Computed values

According to GGA-PBEsol, orthorhombic Na₂InI₃ (Immm) has a lowest zone-centre optic mode frequency (negative when imaginary) of 29.33 1/cm, a relative permittivity εr (electronic contribution, averaged over directions) of 4.909 and a long-wavelength refractive index n∞ averaged over polarisation directions of 2.216.

According to r2SCAN+SOC, monoclinic Au₃SnP₇ (P2₁/m) (remark: The undoped crystal's own electrons and holes change the coefficient by 10 μV/K or more up to 10¹⁹ per cm³ at 300 K, up to 10²⁰ at 600 K and up to 10²⁰ at 900 K, and the second set's often at heavier doping and lower temperature too. Those values, of which some even have their sign reversed, hang on the gap, and on giving electrons and holes the same relaxation time. r2SCAN usually makes a gap too narrow. HSE06 gives these bands a gap of 0.47 eV) has an intrinsic carrier conc. (T = 300 K) of 1.2e+18 per cm³, an intrinsic carrier conc. (T = 600 K) of 1.2e+19 per cm³ and an intrinsic carrier conc. (T = 900 K) of 3.4e+19 per cm³.

According to r2SCAN meta-GGA, Ni3Pt4Zn (I4/mmm) has an average QTAIM atomic volume of Ni of 10.0 Å³, an average QTAIM atomic volume of Pt of 16.8 Å³ and an average QTAIM atomic volume of Zn of 9.8 Å³.

According to GGA-PBEsol, tetragonal MgNa₂SnS₄ (I4̄) (remark: doubtful: it relaxed to a cell whose proportions differ from the given one's by over 8%) has an atomic volume of 25 Å3/atom.

According to r2SCAN+U, monoclinic Li₂CoGeO₄ (Pc) has an electric field gradient Vzz at Co of -1.53 ×10²¹ V/m², an EFG asymmetry (Co) of 0.18, a Co quadrupolar coupling magnitude of 15.5 MHz, a Co NQR frequency ν_NQR (highest line) of 3.31 MHz, an electric field gradient Vzz at Ge of -0.76 ×10²¹ V/m² and an EFG asymmetry (Ge) of 1.

According to HSE06+SOC, tetragonal Cs₂PdI₂Br₄ (I4/mmm) has a Seebeck coefficient α at 600 K without doping of -710 μV K⁻¹ and a Seebeck coefficient α at 900 K without doping of -529 μV K⁻¹.

According to PET-OMat-S (machine-learned potential), trigonal HfHgSe₂ (P3m1) has a formation energy of -1.0 eV/atom.

At the r2SCAN+U+rVV10 level, NiPdCl6 (P-31c) shows a density of states effective mass for electrons of 11 m_e, an effective density of states at the conduction band edge at 300 K of 8.7e+20 per cm³, an energy of the next same-spin conduction band above the lowest conduction band of 0.00 eV, an effective mass (holes) of 6.4 m_e, a hole DOS mass mdh of 6.9 m_e and an effective DOS Nv (T = 300 K) of 4.6e+20 per cm³.

According to r2SCAN meta-GGA, orthorhombic NbPdAu (Pnma) has a bulk modulus K of 205 GPa.

At the r2SCAN+rVV10 level, a neutral mercury-site vacancy in orthorhombic HgCdS₂ (Pna2₁) (Hg-rich) shows a ΔM_tot of 0.0 μ_B.

According to r2SCAN+rVV10, orthorhombic SmDyS₂I₂ (Pmm2) has a hole DOS mass mdh of 1.8 m_e, an effective DOS Nv (T = 300 K) of 6.2e+19 per cm³ and an E(VB) − E(VB−1) of 0.03 eV.

According to r2SCAN meta-GGA, ZnTi (P-6m2) has an atomic volume of 16 Å3/atom.

At the HSE06 hybrid DFT level, trigonal Sr₂CdZnO₂S₂ (P3m1) shows a formation energy of -1.9 eV/atom.

At the r2SCAN with HSE06 band edges level, zirconium-site cobalt in monoclinic zirconia (P2₁/c) (in the growth that favours it most) shows an E_form (EF at midgap) of 1.34 eV.

At the r2SCAN meta-GGA level, orthorhombic RbPaPuO₆ (Imma) shows a ⟨q_Bader⟩(Rb) of 0.93 e, a ⟨q_Bader⟩(Pa) of 3.00 e, a ⟨q_Bader⟩(Pu) of 2.71 e and a ⟨q_Bader⟩(O) of -1.11 e.

At the r2SCAN meta-GGA level, tetragonal La₂PdPt₃Zn₄ (P4̄m2) shows an electric field gradient Vzz at La of 2.58 ×10²¹ V/m², an EFG asymmetry (La) of 1, a La quadrupolar coupling magnitude of 12.9 MHz, a La NQR frequency ν_NQR (highest line) of 2.46 MHz, an electric field gradient Vzz at Pd of 8.93 ×10²¹ V/m² and an EFG asymmetry (Pd) of 0.00.